DFT results

Y2Si4CN6 (P21/c), at 600 K / r²SCAN / cubic-to-harmonic force ratio in percent at classical thermal displacements 16 / percent 4-phonon contribution to τ⁻¹ of heat-carrying phonons 21 / Wigner coherence term as a percentage of total κL 43
cadmium beryllium telluride (CdBeTe2) (#31) / r2SCAN+rVV10 shifted to the HSE06 gap / computed optical absorption onset relative to Eg 0.43 eV / lowest photon energy with direct absorption coefficient α_dir ≥ 10 μm⁻¹ 3.31 eV / direct contribution to the absorption coefficient at 589 nm 0.00 per μm / photovoltaic efficiency limit of a 0.5 μm film from direct optical transitions 8.5 %
yttrium hafnium nitride (Y4HfN5) (#71) / r²SCAN / bulk modulus B 189 GPa
Mg14FeSn (P-6m2) / r2SCAN + spin-orbit coupling / orbital magnetic moment of iron with spins along c 0.110 Bohr magnetons / orbital moment of Fe for a-axis magnetisation 0.071 Bohr magnetons